MgCu2SnTe4 (P-42m), neutral Cu vacancy, 32-atom cell, from the pure elements by DFT (r2SCAN) => ΔEf 0.55 eV
MgScCo4B4 (#123), Co_{B} (q = 0) defect (site 2 of 2), 40-atom supercell, elemental reference states by DFT (r2SCAN) => ΔEf 2.66 eV
Ga6AlP3As4 (Imm2), neutral As-on-P antisite (site 3 of 3), 28-atom cell, from the pure elements by WC (remark: doubtful: it includes the strain energy of another functional's geometry) => ΔEf 0.19 eV
Ti3Ta2NbRu6 (P4mm), neutral Ru vacancy (next to 2 Nb and 6 Ti), 24-atom cell, from the pure elements by DFT (r2SCAN) => ΔEf 1.89 eV
Ti2Cu3Al3 (#47), Ti_{Al} (q = 0) defect (site 1 of 3), 32-atom supercell, elemental reference states by SevenNet-l3i5 (machine-learned potential) => ΔEf 0.76 eV
wurtzite BeO, V_{Be} (q = 0) defect, Be-rich by DFT (r2SCAN) => ΔEf 9.51 eV
ZnAl2GeN4 (I-42m), neutral N vacancy, N-rich by DFT (r2SCAN) => ΔEf 4.74 eV
C15 ZrMo2 (Fd-3m), neutral Mo vacancy, Mo-rich by DFT (r2SCAN) => ΔEf 3.53 eV
WMoRuIr (#47), Ru_{Mo} (q = 0) defect, 32-atom supercell, elemental reference states by SG4 (remark: doubtful: it includes the strain energy of another functional's geometry) => ΔEf 0.09 eV
SrVSi2O6 (#15), v_{Si} (q = 0) defect, Si-rich by r²SCAN+U => ΔEf 5.05 eV
In8TeS2Se5 (P3m1), neutral Se vacancy (site 5 of 5), 48-atom cell, from the pure elements by PET-OMat-S+D3(BJ) (machine-learned potential) => ΔEf 2.23 eV
SbTeCl (P3m1), neutral Te interstitial, 27-atom cell, from the pure elements by DFT (LDA) (remark: doubtful: it includes the strain energy of another functional's geometry) => ΔEf 1.51 eV
ScIn6GaN8 (#12), V_{N} (q = 0) defect (site 4 of 4), 32-atom supercell, elemental reference states by DFT (LDA) (remark: doubtful: it includes the strain energy of another functional's geometry) => ΔEf 1.65 eV
Au4Al3 (#139), H_{i} (q = 0) defect, 35-atom supercell, elemental reference states by DFT (r2SCAN) => ΔEf 1.02 eV
SrMgNiF6 (#163), V_{F} (q = 0) defect, F-rich by r²SCAN+U => ΔEf 6.03 eV
HgZn5Te6 (#115), V_{Zn} (q = 0) defect (site 2 of 3), 24-atom supercell, elemental reference states by DFT (r2SCAN) => ΔEf 2.70 eV